Calculated properties

We ran DFT-r2SCAN on InOSc3 [Imma] and found that its ε2^inter(0.5 eV) is 45, its ε2^inter(0.75 eV) is 33, its ε2^inter(1 eV) is 26, its ε2^inter(1.25 eV) is 22, its ε2^inter(1.5 eV) is 20 and its ε2^inter(2 eV) is 15.
We ran DFT-r2SCAN on Ba5Ga5Si [P-6m2] and found that its ε2^inter(3 eV) is 16 and its ε2^inter(5 eV) is 4.1.
When Sr2Au3 [Immm] is calculated with DFT-r2SCAN, the ε2^inter(0.5 eV) is 37, the ε2^inter(0.75 eV) is 32, the ε2^inter(1 eV) is 22, the ε2^inter(1.25 eV) is 14, the ε2^inter(1.5 eV) is 14 and the ε2^inter(2 eV) is 11.
We ran r2SCAN+rVV10 on Ba3Se4Y [Cmmm] and found that its ε2^inter(3 eV) is 0.49 and its ε2^inter(5 eV) is 5.1.
We ran DFT-r2SCAN on Hf6RuZn5 [Cmmm] and found that its ε2^inter(3 eV) is 14 and its ε2^inter(5 eV) is 9.6.
When ordered SrGa1.5Al0.5 [P-6m2] is calculated with DFT-r2SCAN, the ε2^inter(3 eV) is 15 and the ε2^inter(5 eV) is 6.2.
We ran DFT-r2SCAN on B2GeRh5Sc2 [P4/mbm] and found that its ε2^inter(3 eV) is 14 and its ε2^inter(5 eV) is 13.
We ran DFT-r2SCAN on TaNiRhZn [F-43m] and found that its ε2^inter(0.5 eV) is 145, its ε2^inter(0.75 eV) is 65, its ε2^inter(1 eV) is 38, its ε2^inter(1.25 eV) is 15, its ε2^inter(1.5 eV) is 16 and its ε2^inter(2 eV) is 21.
When HfNb6Ta [Amm2] is calculated with DFT-r2SCAN, the ε2^inter(3 eV) is 17 and the ε2^inter(5 eV) is 18.
We ran DFT-r2SCAN on AlGa2Hf [I-4m2] and found that its ε2^inter(3 eV) is 32 and its ε2^inter(5 eV) is 11.
When CoGaRhTa [F-43m] is calculated with DFT-r2SCAN, the ε2^inter(0.5 eV) is 0.01, the ε2^inter(0.75 eV) is 0.21, the ε2^inter(1 eV) is 8.0, the ε2^inter(1.25 eV) is 23, the ε2^inter(1.5 eV) is 17 and the ε2^inter(2 eV) is 17.
We ran DFT-r2SCAN on Ni2RhGa [P4/mmm] and found that its ε2^inter(0.5 eV) is 54, its ε2^inter(0.75 eV) is 39, its ε2^inter(1 eV) is 42, its ε2^inter(1.25 eV) is 32, its ε2^inter(1.5 eV) is 25 and its ε2^inter(2 eV) is 22.
We ran r2SCAN+rVV10 on CaIn2Te4Y [P2/m] and found that its ε2^inter(0.5 eV) is 5.9, its ε2^inter(0.75 eV) is 3.8, its ε2^inter(1 eV) is 1.8, its ε2^inter(1.25 eV) is 2.7, its ε2^inter(1.5 eV) is 6.4 and its ε2^inter(2 eV) is 5.4.
When Ba2InPt6Si [C2/m] is calculated with DFT-r2SCAN, the ε2^inter(0.5 eV) is 45, the ε2^inter(0.75 eV) is 31, the ε2^inter(1 eV) is 22, the ε2^inter(1.25 eV) is 21, the ε2^inter(1.5 eV) is 18 and the ε2^inter(2 eV) is 20.
We ran DFT-r2SCAN on NiSrZn3 [Pm-3m] and found that its ε2^inter(0.5 eV) is 3.2, its ε2^inter(0.75 eV) is 1.9, its ε2^inter(1 eV) is 13, its ε2^inter(1.25 eV) is 18, its ε2^inter(1.5 eV) is 9.5 and its ε2^inter(2 eV) is 13.
When ordered MgIn0.8Ga0.2 [P4/mmm] is calculated with DFT-r2SCAN, the ε2^inter(0.5 eV) is 19, the ε2^inter(0.75 eV) is 17, the ε2^inter(1 eV) is 14, the ε2^inter(1.25 eV) is 34, the ε2^inter(1.5 eV) is 13 and the ε2^inter(2 eV) is 32.
When Ti2Cd [I4/mmm] is calculated with DFT-r2SCAN, the ε2^inter(0.5 eV) is 43, the ε2^inter(0.75 eV) is 48, the ε2^inter(1 eV) is 41, the ε2^inter(1.25 eV) is 39, the ε2^inter(1.5 eV) is 36 and the ε2^inter(2 eV) is 23.
When beta-zirconium is calculated with DFT-r2SCAN, the ε2^inter(0.5 eV) is 104, the ε2^inter(0.75 eV) is 70, the ε2^inter(1 eV) is 19, the ε2^inter(1.25 eV) is 8.6, the ε2^inter(1.5 eV) is 7.1 and the ε2^inter(2 eV) is 8.2.
We ran DFT-r2SCAN on W2Ru6B [Fm-3m] and found that its ε2^inter(0.5 eV) is 42, its ε2^inter(0.75 eV) is 44, its ε2^inter(1 eV) is 40, its ε2^inter(1.25 eV) is 44, its ε2^inter(1.5 eV) is 54 and its ε2^inter(2 eV) is 51.
We ran r2SCAN+rVV10 on Se3Te2Tl2 [C2/m] and found that its ε2^inter(0.5 eV) is 12, its ε2^inter(0.75 eV) is 3.7, its ε2^inter(1 eV) is 2.4, its ε2^inter(1.25 eV) is 2.9, its ε2^inter(1.5 eV) is 5.6 and its ε2^inter(2 eV) is 7.9.
When BiSn3Ta12 [Pmmm] is calculated with DFT-r2SCAN, the ε2^inter(3 eV) is 18 and the ε2^inter(5 eV) is 13.
When Pt3Si [C2/m] is calculated with DFT-r2SCAN, the ε2^inter(3 eV) is 16 and the ε2^inter(5 eV) is 9.1.
We ran DFT-r2SCAN on ordered RhGa0.5Al0.5 [P4/mmm] and found that its ε2^inter(3 eV) is 12 and its ε2^inter(5 eV) is 5.1.
When CrZn4 [I4/m] is calculated with DFT-r2SCAN, the ε2^inter(3 eV) is 14 and the ε2^inter(5 eV) is 6.4.
When Ag4La3Ni2 [C2/m] is calculated with DFT-r2SCAN, the ε2^inter(0.5 eV) is 64, the ε2^inter(0.75 eV) is 47, the ε2^inter(1 eV) is 36, the ε2^inter(1.25 eV) is 26, the ε2^inter(1.5 eV) is 22 and the ε2^inter(2 eV) is 16.
When AgGa2Sr2 [Amm2] is calculated with DFT-r2SCAN, the ε2^inter(3 eV) is 10 and the ε2^inter(5 eV) is 4.0.
When AlPdSc [P-62m] is calculated with DFT-r2SCAN, the ε2^inter(3 eV) is 11 and the ε2^inter(5 eV) is 8.7.
We ran DFT-r2SCAN on NZnZr3 [Cmcm] and found that its ε2^inter(0.5 eV) is 40, its ε2^inter(0.75 eV) is 27, its ε2^inter(1 eV) is 26, its ε2^inter(1.25 eV) is 24, its ε2^inter(1.5 eV) is 21 and its ε2^inter(2 eV) is 21.
When PaCuGeO [P4/nmm] is calculated with DFT-r2SCAN, the ε2^inter(0.5 eV) is 20, the ε2^inter(0.75 eV) is 28, the ε2^inter(1 eV) is 46, the ε2^inter(1.25 eV) is 38, the ε2^inter(1.5 eV) is 37 and the ε2^inter(2 eV) is 15.
We ran r2SCAN+U on Ba2Nd2Co4O11 [P2/m] and found that its ε2^inter(3 eV) is 4.6 and its ε2^inter(5 eV) is 1.4.
We ran DFT-r2SCAN on hexagonal InNi2 [P63/mmc] and found that its ε2^inter(3 eV) is 10 and its ε2^inter(5 eV) is 9.4.
We ran DFT-r2SCAN on TaRhAl2 [P4/mmm] and found that its ε2^inter(0.5 eV) is 26, its ε2^inter(0.75 eV) is 33, its ε2^inter(1 eV) is 35, its ε2^inter(1.25 eV) is 32, its ε2^inter(1.5 eV) is 28 and its ε2^inter(2 eV) is 24.